DFT results

r²SCAN run on Ti8Hg4CN3 in P-3m1 finished: formation energy from the elements = -1.0 eV/atom
r²SCAN run on MgAgAl in Pnma finished: position of the reflectivity dip = 680 nm, reflectivity at the bottom of the spectral dip = 57 %
r²SCAN run on RbLi₂SbI₆ in R3̄ finished: E_g (r2SCAN, no SOC) = 2.91 eV
PET-MAD-S 1.6 (machine-learned potential) run on Ag₂PdO₂ in Immm, (010) plane strained biaxially by +2% (remark: without LO-TO splitting) finished: ω_max(Γ) = 493 1/cm
r²SCAN run on NiPdSi in P6̄2m finished: free-carrier plasma frequency = 3.8 eV, Fermi velocity v_F (rms) = 0.54 ×10⁶ m/s, N(E_F) for both spins = 0.23 per eV per atom, electron-phonon coupling strength = 0.23, transport electron-phonon coupling constant = 0.24, phonon energy at which the cumulative transport electron-phonon coupling reaches half its total = 14 meV
r²SCAN run on BaPtNpO₆ in P312 finished: mean atoms-in-molecules (AIM) basin volume for Ba = 26.5 Å^3, mean atoms-in-molecules (AIM) basin volume for Pt = 12.7 Å^3, mean atoms-in-molecules (AIM) basin volume for Np = 14.2 Å^3, mean atoms-in-molecules (AIM) basin volume for O = 15.4 Å^3
r²SCAN run on LaPdCuGe₂ in I4̄m2 finished: temperature coefficient of resistivity at 300 K = 0.35 % per K, resistivity ρ at T = 77 K = 3.0 micro-ohm cm, 8 nm wire resistivity at 300 K along the best of three axes = 19 micro-ohm cm, electronic mean free path λ at T = 300 K weighted by contribution to the current = 8.7 nm, transport relaxation time τ_tr (Drude model, 300 K) = 11 fs, κ_el at 300 K from the Wiedemann–Franz relation = 46 W/m-K
r²SCAN run on LaY2Ga6 in P6/mmm finished: product of resistivity and electron mean free path along the least favourable axis = 20.0 ×10⁻¹⁶ Ω m²
GGA-PBEsol run on CsKCdO₂ in C2/m finished: softest optical mode frequency at q = 0 (negative if unstable) = 39.70 1/cm, ε_∞ (isotropic average) = 4.088, orientationally averaged refractive index in the long-wavelength limit = 2.022
WC run on ordered CsLaZn₀.₅Cd₀.₅Se₃ in Amm2 finished: direction-averaged hole mass m_h (harmonic mean) = 0.624 m0
r²SCAN run on Ca₂AuZn₄Si₃ in P4̄m2 finished: bare conduction-electron plasma energy E_p = 4.66 eV, smallest principal value of unscreened ħω_p = 2.43 eV, first (lowest) plasmon energy = 14.00 eV, fraction of incident sunlight absorbed by an opaque specimen = 45 %, visible light transmittance of a 10 nm film = 26 %, width of the energy range where the principal components of Re ε differ in sign = 0.33 eV
r²SCAN run on ScTeCl, sheet (remark: doubtful) finished: VBM depth below vacuum = 5.9 eV
r²SCAN run on LaYPtCu in Amm2 finished: C_abs/V of a small sphere in water (400–700 nm) = 23 μm²/μm³, C_abs/V of a small sphere in water (700–1350 nm) = 6.7 μm²/μm³
SevenNet-l3i5+D3(BJ) (machine-learned potential) run on C₂₆H₈Cl₂F₁₄N₂O₄ in P1̄ finished: softest optical mode frequency at q = 0 (negative if unstable) = 34.30 1/cm
r²SCAN run on Ru3Co2Ni in P3m1 (remark: doubtful: it includes the strain energy of another functional's geometry) finished: formation energy from the elements = 0.1 eV/atom
r²SCAN run on Mo16CoNi31 in Fmm2 finished: modulus of rigidity = 105 GPa, modulus of elasticity = 276 GPa
r²SCAN run on Au₅Al₂ in P1̄, Zn_Al, site fraction 1/8 (remark: doubtful: it includes the strain energy of another functional's geometry) finished: substitutional energy = 0.5 eV
optB88-vdW run on ordered Hf₀.₂₅Zr₀.₇₅S₁.₇₅Se₀.₂₅ in P3m1, V_S⁰ (site 1 of 7), 36-site supercell (remark: doubtful: the moment doesn't fit the electron count, so bands are partly filled on this k-mesh) finished: total spin magnetic moment of the cell = 1.508 μ_B, largest local spin magnetic moment μ_spin = 0.358 μ_B
HSE06 with spin–orbit coupling run on C₄H₅AgN₂ in P2₁/c, electrons finished: highest power factor normalised by the relaxation time at 300 K = 15 ×10¹⁰ W/(m K² s), highest power factor normalised by the relaxation time at 600 K = 28 ×10¹⁰ W/(m K² s), highest power factor normalised by the relaxation time at 900 K = 33 ×10¹⁰ W/(m K² s)
r²SCAN run on BaCu2F7 in C2/c, at 300 K (remark: metallic, and in good metals electrons carry most of the heat; the lattice part leaves out scattering by electrons, so may be too high) finished: a-axis lattice thermal conductivity of a single 100 nm grain = 1.7 W/m-K, lattice thermal conductivity along the b axis within a single 100 nm grain = 1.7 W/m-K, κ_L ∥ c (within one 100 nm grain) = 1.5 W/m-K
r²SCAN run on Hf₂MoC₃ in P3̄m1, dilute Ru solute finished: E_sol(Ru_C) = 2.95 eV, heat of solution of ruthenium on the carbon sublattice at the solubility limit = 2.99 eV, misfit volume of substitutional ruthenium on the carbon sublattice = 14.9 Å^3
r²SCAN run on RhPt₂Al₄ in R3̄m finished: electron occupation of the 4d subshell per rhodium atom = 8.5, occupied Rh 4d band centre relative to E_F = -3.35 eV, electron occupation of the 5d subshell per platinum atom = 9.0, occupied Pt 5d band centre relative to E_F = -4.76 eV, electron occupation of the 3p subshell per aluminum atom = 2.1, occupied Al 3p band centre relative to E_F = -4.58 eV
r2SCAN+rVV10 run on TbTmGeI₂ in P3m1 finished: VB1–VB2 splitting = 0.00 eV
r²SCAN run on Y₂Pt₃Al in P6₃/mmc finished: Re(ε) at 633 nm = -3.2, ε″(633 nm) = 20